Calculated properties

ZnCdMg₂Se₄ (space group P4̄m2), +1% biaxial strain in the (110) plane; DFT (PBEsol); lowest Γ-point phonon frequency excluding acoustic modes (imaginary reported as negative) 39.81 cm⁻¹; average high-frequency dielectric constant 5.988; orientationally averaged refractive index in the long-wavelength limit 2.447
Sn₂ZrS₆ (space group C2/m); rVV10; lowest Γ-point phonon frequency excluding acoustic modes (imaginary reported as negative) 28.10 cm⁻¹
CuAgS (space group P6₃/mmc), on the lattice of NaCuS; HSE03; lowest Γ-point phonon frequency excluding acoustic modes (imaginary reported as negative) -37.59 cm⁻¹
Mn₂PrGeSi (space group I4mm); SevenNet-0 (machine-learned potential); lowest Γ-point phonon frequency excluding acoustic modes (imaginary reported as negative) 115.0 cm⁻¹